Computed values

1. Cs2LiNpCl6 in Fm-3m: r²SCAN+U energy above the ground-state hull 3 meV per atom, density ρ 3.95 g/cm^3
2. BaBiIO6 in P312: r²SCAN energy above the ground-state hull 32 meV per atom, cohesive energy E_c 3.82 eV/atom, density ρ 6.01 g/cm^3, energy of formation including the spin-orbit interaction -1.243 eV/atom
3. Rb2SrNpO4 in P2/m: r²SCAN energy above the ground-state hull 4 meV per atom, cohesive energy E_c 5.04 eV/atom, density ρ 6.22 g/cm^3, energy of formation including the spin-orbit interaction -2.652 eV/atom
4. Cs2Co3(N3)8 in P21/c: r²SCAN energy above the ground-state hull 349 meV per atom, cohesive energy E_c 4.21 eV/atom, density ρ 2.83 g/cm^3